According to DFT (PBEsol), CuGe4S2Se3 (R3m) (remark: doubtful) has a c-axis lattice parameter of 49.73 Å.
At the r2SCAN+rVV10 level, I4/mcm CuAl2(110) on Fm-3m Al(111) shows an ideal work of separation of 2.03 J/m^2, a minimum atom–atom distance between film and substrate of 2.66 Å and a contact potential across the interface of 0.364 eV.
According to DFT (r2SCAN), YCoNiGe2 (I-4m2) (remark: metallic, and in good metals electrons carry most of the heat) has a B/G of 1.75, a longitudinal acoustic velocity of 5.51 km/s, a vt of 3.14 km/s, a Debye sound velocity vD of 3.49 km/s, a TD of 413 K and a minimum lattice thermal conductivity κ_min of 1.0 W m-1 K-1.
At the DFT (r2SCAN) level, LaPt3Sn (I4mm) shows an imaginary part of the interband dielectric function at 0.5 eV of 55, an imaginary part of the interband dielectric function at 0.75 eV of 37, an imaginary part of the interband dielectric function at 1 eV of 35, an imaginary part of the interband dielectric function at 1.25 eV of 36, an imaginary part of the interband dielectric function at 1.5 eV of 27 and an imaginary part of the interband dielectric function at 2 eV of 21.
According to r2SCAN+U, CaMn2ZrO6 (R3) has a hole effective mass in the ab plane of 0.86 m0 and a hole effective mass along c of 0.97 m0.
According to r2SCAN+rVV10, Na2BaCeBr8 (P2/m) has a Na-site Vzz of 0.41 ×10²¹ V/m², an EFG asymmetry parameter η at the Na site of 0.62, an absolute value of eQV_zz/h at the sodium nucleus of 1.02 MHz, a frequency of the uppermost Na NQR line of 0.542 MHz, a Ba-site Vzz of -13.0 ×10²¹ V/m² and an EFG asymmetry parameter η at the Ba site of 0.64.
At the r2SCAN+rVV10 level, the cubic ZnS(110)/CaPtO3(110) interface shows an ideal work of separation of 1.62 J/m^2, a minimum atom–atom distance between film and substrate of 1.97 Å and an interface dipole barrier of -0.287 eV.
According to DFT (r2SCAN), Be on Si's site next to Mg on Si's site in 4H-SiC (P63mc) (remark: Be_Si–Mg_Si(-4) may not be converged) has an E(3-/4-) - E_VBM of 2.28 eV.
At the HSEsol level, Fe2Ga3 (P-3m1) shows an electronic density of states near the Fermi level (within about 0.2 eV) of 0.175 states/eV per atom, a spin polarization near EF of -5.20 % and a largest atomic spin magnetic moment of 2.763 Bohr magnetons.
According to DFT (r2SCAN), chlorapatite (Ca5(PO4)3Cl) (P63/m) has a total (electronic + ionic) dielectric constant of 12.
At the GFN1-xTB (tight binding) level, SnGe3 (R3m) (+1% biaxial strain in the (0001) plane) shows an atomic volume of 27 Å3/atom.
At the r2SCAN+rVV10 with HSE06 band edges level, a Rh2P(110)/LaOS(201) Schottky contact (remark: this method failed a lab check: a barrier's change between two metals on one substrate) shows a Schottky barrier height for electrons of 1.39 eV and a Schottky barrier height for holes of 1.12 eV.
At the DFT (r2SCAN) level, Cl substituting for S (3-fold site) in Mo6TlS8 (R-3) (1 in 16) shows an electronic density of states near the Fermi level (within about 0.4 eV) of 0.546 states/eV per atom.
According to DFT (r2SCAN), a self-trapped electron in rhombohedral B4C (R-3m) (remark: no self-trapped carrier was found) has a trapping energy E_trap of 0.00 eV.
At the PET-MAD-S 1.6+D3(BJ) (machine-learned potential) level, InAsS4 (I-4) shows an atomic volume of 26 Å3/atom.
According to r2SCAN+rVV10, C4H5BrN2S (Pca21) has a hole effective mass along c of 3.2 m0, a hole effective mass along b of 8.9 m0 and a mh* along a of 10 m0.
According to DFT (r2SCAN), Ti4CN (P2/m) has a bare intraband plasma frequency ħω_p of 3.46 eV, a lowest of the three principal unscreened plasma energies of 3.14 eV, a lowest plasmon frequency of 16.21 eV, a solar absorptance of an opaque sample of 51 %, a luminous transmittance of a 10 nm thick film of 30 % and a bandwidth of hyperbolic dispersion of 0.00 eV.
According to DFT (r2SCAN), Ag2MgGeS4 (Pc) has a formation enthalpy of -0.7 eV atom⁻¹.
According to DFT (r2SCAN), Ca2GaAlO5 (Cmc21) has an energy above the ground-state hull of 64 meV per atom, a cohesive energy of 5.67 eV atom⁻¹ and a crystallographic density Dx of 4.24 g/cm3.
According to DFT (r2SCAN), La5AgTe4 (I4/m) has an atomic volume of 34 Å3/atom.
According to DFT (r2SCAN), Ta9Te8 (P1) has a ħω_p of 1.26 eV, a Fermi velocity vF (rms) of 1.90 ×10⁵ m/s, a resistivity–mean free path product (ρλ) of 62.7 ×10⁻¹⁶ Ω m², a plasma frequency along the direction where it is lowest of 0.58 eV, an ωp,max of 1.67 eV and a ρ0λ along the best axis of 38.9 ×10⁻¹⁶ Ω m².
According to r2SCAN+rVV10, ordered Sn0.75Ge0.25Br2 (R-3m) has a formation enthalpy of -0.7 eV atom⁻¹.
At the DFT (r2SCAN) level, LaAgSn (Pnma) shows a ρλ along the worst axis of 95.1 ×10⁻¹⁶ Ω m².
According to DFT (r2SCAN), ordered Mg0.5Zn0.5S (Pmn21) has an energy above the ground-state hull of 26 meV per atom, a cohesive energy of 3.58 eV atom⁻¹ and a crystallographic density Dx of 3.03 g/cm3.